At the r2SCAN meta-GGA level, ZrW2 (space group Fd-3m) shows a Vzz at the Zr nucleus of 0.00 ×10²¹ V/m², a Vzz at the W nucleus of -12.0 ×10²¹ V/m² and an asymmetry parameter η of the W EFG tensor of 0.00.
At the r2SCAN+rVV10 level, HgCu2GeTe2Se2 (space group Fmm2) shows a Vzz at the Cu nucleus of 0.95 ×10²¹ V/m², an asymmetry parameter η of the Cu EFG tensor of 0.27, a magnitude of e²qQ/h at the Cu site of 5.07 MHz, a frequency of the uppermost Cu NQR line of 2.56 MHz and a Vzz at the Ge nucleus of 1.33 ×10²¹ V/m².
According to r2SCAN meta-GGA, GaPtRhMn (space group Pmmm) has a Vzz at the Ga nucleus of -2.06 ×10²¹ V/m², an asymmetry parameter η of the Ga EFG tensor of 0.15, a magnitude of e²qQ/h at the Ga site of 8.52 MHz and a frequency of the uppermost Ga NQR line of 4.27 MHz.
At the r2SCAN meta-GGA level, GaMnHf2 (space group P4/mmm) shows a Vzz at the Hf nucleus of 0.89 ×10²¹ V/m², an asymmetry parameter η of the Hf EFG tensor of 0.00, a magnitude of e²qQ/h at the Hf site of 72.2 MHz, a frequency of the uppermost Hf NQR line of 15.5 MHz, a Vzz at the Mn nucleus of 2.96 ×10²¹ V/m² and an asymmetry parameter η of the Mn EFG tensor of 0.00.
According to r2SCAN+rVV10, C15H17ClCuN2O2 (space group P-1) has a Vzz at the Cu nucleus of -3.52 ×10²¹ V/m², an asymmetry parameter η of the Cu EFG tensor of 0.71, a magnitude of e²qQ/h at the Cu site of 18.7 MHz, a frequency of the uppermost Cu NQR line of 10.1 MHz, a Vzz at the Cl nucleus of 12.0 ×10²¹ V/m² and an asymmetry parameter η of the Cl EFG tensor of 0.24.
According to r2SCAN+rVV10, Pb3Bi2Po2S4 (space group R-3m) has a Vzz at the Bi nucleus of 0.31 ×10²¹ V/m², an asymmetry parameter η of the Bi EFG tensor of 0.00, a magnitude of e²qQ/h at the Bi site of 3.17 MHz, a frequency of the uppermost Bi NQR line of 0.529 MHz, a Vzz at the Po nucleus of 14.0 ×10²¹ V/m² and an asymmetry parameter η of the Po EFG tensor of 0.00.
According to r2SCAN meta-GGA, NaIn2F7 (space group Cmmm) has a Vzz at the Na nucleus of -0.52 ×10²¹ V/m², an asymmetry parameter η of the Na EFG tensor of 0.38, a magnitude of e²qQ/h at the Na site of 1.31 MHz, a frequency of the uppermost Na NQR line of 0.673 MHz, a Vzz at the In nucleus of -2.20 ×10²¹ V/m² and an asymmetry parameter η of the In EFG tensor of 0.96.
According to r2SCAN meta-GGA, YPt4Ga (space group Cmcm) has a Vzz at the Y nucleus of -2.32 ×10²¹ V/m², an asymmetry parameter η of the Y EFG tensor of 0.45, a Vzz at the Ga nucleus of 4.59 ×10²¹ V/m², an asymmetry parameter η of the Ga EFG tensor of 0.94, a magnitude of e²qQ/h at the Ga site of 19.0 MHz and a frequency of the uppermost Ga NQR line of 10.8 MHz.